DFT results

crystal & space group & functional & result \\
\hline
layered perovskite LiLaNb$_2$O$_7$ & I-4m2 & r2SCAN & unit cell volume (Z = 2) 294.5 Å³ \\
TaO$_2$(ClO$_2$) & C2 & r2SCAN+rVV10 & unit cell volume 181.1 Å³; number of atoms in the cell 12 \\
BaZnSbF & P4/nmm & HSE06 & unit cell volume 195.2 Å³; number of formula units Z 2; volume per atom 24.40 Å³ \\
C22H18CdN8O8 & P-1 & r2SCAN+rVV10 & unit cell volume (57 atoms) 546.6 Å³ \\